{"compound": "Ca2PdPt4Sb3", "space_group": "P-4m2", "method": "r2SCAN", "interband ε2 (0.5 eV)": 53, "interband ε2 (0.75 eV)": 30, "interband ε2 (1 eV)": 20, "interband ε2 (1.25 eV)": 16, "interband ε2 (1.5 eV)": 17, "interband ε2 (2 eV)": 13}
{"compound": "FeCr₂IrO₈", "space_group": "#65", "method": "r²SCAN+U", "interband ε2 (3 eV)": 3.9, "interband ε2 (5 eV)": 5.7}
{"compound": "BaNi2Sn2", "space_group": "C2/m", "method": "r2SCAN", "interband ε2 (3 eV)": 8.9, "interband ε2 (5 eV)": 7.3}
{"compound": "Zr₂Ir₂Ge", "space_group": "#15", "method": "r2SCAN", "interband ε2 (3 eV)": 18, "interband ε2 (5 eV)": 12}